PBEsol predicts that Co2RuPd (P2_1/m, No. 11) has a unit-cell volume (Z = 2) of 98.79 Å³ and a volume per atom of 12.35 Å³.

r2SCAN predicts that Ho3MgC (Pm-3m, No. 221) has a volume of the conventional unit cell of 120.3 Å³ and a number of atoms in the cell of 5.

PET-OMat-S (machine-learned potential) predicts that NiSn (P63/mmc) has a unit cell volume (Z = 2) of 69.79 Å³.

r2SCAN predicts that Na3Mn6Ga2As6Te2 (P-3m1, No. 164) has a cell volume of 463.6 Å³, a number of atoms in the cell of 19 and a volume per atom of 24.40 Å³.

PBEsol predicts that CdWN2 (P6_3/mmc, No. 194) has a unit cell volume of 90.46 Å³ and a number of atoms in the cell of 8.

SevenNet-0+D3(BJ) (machine-learned potential) gives PbCd3Se2S2 (C2) a cell volume of 463.7 Å³ and a number of atoms in the cell of 16.

LDA gives PbZn4Se5 (Imm2, No. 44) a volume of the unit cell (Z = 2) of 481.9 Å³.

PET-OMat-S (machine-learned potential) gives In4NSb3 (Pmm2) a volume of the conventional unit cell (8 atoms) of 241.5 Å³.